Simulation summary

According to r²SCANh, HgAsP (space group Pna21) has a volume of the conventional unit cell (12 atoms) of 301.6 Å³.